compound & symmetry & theory & real part of the dielectric function at 633 nm & Im(ε) at 633 nm \\
\hline
Cu5Ga & R32 & DFT (r2SCAN) & -19 & 9.2 \\
trigonal ZrPd$_{2}$P$_{2}$ & P$\bar{3}$m1, #164 & DFT (r2SCAN) & 0.26 & 15 \\
orthorhombic HfWGa & Pmmn, #59 & DFT (r2SCAN) & 3.6 & 19 \\
orthorhombic PdGa$_{6}$ & Cmcm, #63 & DFT (r2SCAN) & -26 & 32 \\
tetragonal Sc$_{2}$Pd$_{4}$GaAl & P4/mmm, #123 & DFT (r2SCAN) & -5.3 & 6.3 \\
orthorhombic SrIrPt & Imma, #74 & DFT (r2SCAN) & -13 & 23 \\
TmNi4B & P6/mmm, hexagonal & DFT (r2SCAN) & -5.4 & 26 \\
In2SnBi & P4/mmm & r2SCAN+rVV10 & -26 & 28 \\
orthorhombic CaLaRhPd & Amm2, #38 & DFT (r2SCAN) & 1.2 & 18 \\
orthorhombic Pd$_{2}$As & Amm2, #38 & DFT (r2SCAN) & -6.0 & 18 \\
shandite-type Pd$_{3}$Tl$_{2}$S$_{2}$ & - & DFT (r2SCAN) & -1.4 & 10 \\
orthorhombic Hf$_{2}$Ir$_{5}$Pt & Pbam, #55 & DFT (r2SCAN) & 4.2 & 18 \\
BaAl3 & Pmma & DFT (r2SCAN) & -2.5 & 26 \\
LaSc5Zn4 & P4/mmm & DFT (r2SCAN) & -2.9 & 19 \\
Y3Zn4Al7 & C2/m & DFT (r2SCAN) & 2.1 & 29 \\
trigonal BaPdRuO$_{6}$ & P312, #149 & DFT (r2SCAN) & 5.7 & 8.0 \\